Computed values

At the PET-OMAD-S (machine-learned potential) level, rock-salt SrSe (Fm-3m, cubic) shows a volume of the unit cell (Z = 4) of 238.0 Å³.

At the PET-OMat-S+D3(BJ) (machine-learned potential) level, beta-Sb2Te3 (C2/m, monoclinic) shows a volume of the unit cell of 620.3 Å³ and a number of formula units Z of 4.

According to r²SCAN+U, cubic CrLi3O4 (P-43m, cubic) has a volume of the unit cell of 128.6 Å³ and a number of atoms in the cell of 8.

According to r²SCAN+rVV10, rhombohedral Bi2Sr3Se6 (R-3m, rhombohedral) has a volume of the unit cell (hexagonal axes, 33 atoms) of 982.2 Å³.

At the r²SCAN+SOC level, HfTaTi2N2 (Pm) shows a volume of the unit cell of 79.43 Å³ and a number of formula units Z of 1.

According to DFT (r2SCAN), tetragonal PtLaSi3 (I4mm, tetragonal) has a volume of the unit cell of 183.9 Å³ and a number of atoms in the cell of 10.

According to DFT (r2SCAN), monoclinic InZnAgS3 (Cm, monoclinic) has a volume of the unit cell (12 atoms) of 273.7 Å³.

At the hybrid DFT (HSE06) level, monoclinic Be2La2O5 (C2/c, monoclinic) shows a volume of the unit cell (36 atoms) of 408.6 Å³ and a volume per atom of 11.35 Å³.

At the DFT (PBEsol) level, orthorhombic NaAg3S2 (Ibam, orthorhombic) shows a volume of the unit cell (Z = 4) of 541.8 Å³.

At the PET-MAD-S 1.6 (machine-learned potential) level, orthorhombic MoThB4 (Cmmm, orthorhombic) shows a volume of the unit cell (24 atoms) of 268.7 Å³ and a volume per atom of 11.20 Å³.

According to PET-OMat-S (machine-learned potential), tetragonal Sr4Rb3KAs4 (I4mm, tetragonal) has a volume of the unit cell (24 atoms) of 963.7 Å³ and a volume per atom of 40.15 Å³.

According to DFT (r2SCAN), rhombohedral Co2Fe3 (R-3m, rhombohedral) has a volume of the unit cell (hexagonal axes) of 171.9 Å³ and a number of atoms in the cell of 15.